monoclinic TaSb₂ (tantalum diantimonide) (#12) by r²SCAN → L* 75, CIE a* 1, CIE 1976 b* coordinate -1, chroma (C*_ab) 2
Nb5NiRu6 (Immm) by r²SCAN → imaginary part of the interband dielectric function at 3 eV 33, imaginary part of the interband dielectric function at 5 eV 15
Ti3Ir2Pt (Cmmm) by r²SCAN → bandgap calculated with spin–orbit coupling (SOC) 0.00 eV
monoclinic Cs₂NaBP₂ (#12) by r²SCAN+rVV10 → electron m* at 6° relative to [101̄] 0.37 m₀, electron m* at 6° relative to [101] 0.66 m₀, electron m* (∥ b) 0.96 m₀
monoclinic C₅H₈N₄O₄ (#9) by optB88-vdW → effective mass of electrons 4.51 m₀
orthorhombic ditungsten carbide, dilute zirconium substitutional on tungsten (Zr_W) by r²SCAN (remark: with a chemical potential of 0.0 eV for the replaced atom) → heat of solution ΔH_sol from the pure element -1.31 eV
orthorhombic Sr₃AlAs₃ (#64), interstitial hydrogen atom (Hᵢ) by DD-RSH-CAM → charge-state transition level (-/+) referenced to the VBM 1.23 eV, charge-state transition level (-/+) under the CBM 0.50 eV
orthorhombic antimony triselenide (#62), antimony self-interstitial (Sbᵢ) by HSE06 → charge-state transition level (+/3+) referenced to the VBM 0.64 eV, charge-state transition level (+/3+) under the CBM 0.81 eV, charge-state transition level (-/+) referenced to the VBM 1.11 eV, charge-state transition level (-/+) under the CBM 0.34 eV
tetragonal Hf₂ZrAu₄Sn₄ (#121) by r²SCAN → magnitude of C_Q(Zr) 1.96 MHz, frequency of the uppermost Zr NQR line 0.587 MHz
monoclinic SrCu₂F₈ (#12) by r²SCAN and r²SCAN+rVV10 → max. polar LO freq. 727 cm-1
monoclinic CsSnI₂Cl (#8) by r²SCAN + SOC → r2SCAN+SOC band gap 0.22 eV
hexagonal ThRu₃B₂ (#191) by r²SCAN → imaginary part of the interband dielectric function at 0.5 eV 34, imaginary part of the interband dielectric function at 0.75 eV 40, imaginary part of the interband dielectric function at 1 eV 38, imaginary part of the interband dielectric function at 1.25 eV 28, imaginary part of the interband dielectric function at 1.5 eV 23, imaginary part of the interband dielectric function at 2 eV 20
Cr4OF11 (P2) by r²SCAN+U and HSE06 → max. polar LO freq. 705 cm-1
monoclinic ZnCd₃Ge₂Pb₂As₈ (#5) by PET-MAD-S 1.6 (machine-learned potential) → G_Hill 25.29 GPa, polycrystalline Young's modulus (Hill) 66.03 GPa, highest Γ-point phonon frequency of the simulation cell 257.6 cm-1, energy of mixing ΔE_mix (reference states: Zn₂GePbAs₄ and Cd₂GePbAs₄, both in space group I4̄2m) 4.966 meV per atom, Poisson's ratio ν_H in the Hill approximation 0.305, longitudinal acoustic velocity (polycrystalline average) 3.859 km/s
Hägg carbide (Fe₅C₂), (310) surface plane, terminated by C over Fe by r²SCAN → surface formation energy 1.95 J/m2
Pt2AuTe3 (P-3m1), (0001) surface, 15.3 Å film by r²SCAN → work function 4.95 eV